Computed values

Formula	Space group	Case	Functional	Result
NpSr2O2N2	I4/mmm	-	r²SCAN	NN Np–N separation 2.09 Å; NN Np–O separation 2.17 Å; NN Sr–O separation 2.43 Å
Y3InB	Pm-3m	-	r²SCAN	position of the reflectivity dip 560 nm; minimum reflectance of the dip 34 %
SnNi12Hf3	P4/mmm	-	r²SCAN	NN Hf–Ni separation 2.60 Å; distance between nearest nickel atoms 2.60 Å; NN Ni–Sn separation 2.61 Å
Cd2KBO3BrCl	R3	on the lattice of RbCd2BO3BrCl	r²SCAN	theoretical electronic band gap 2.96 eV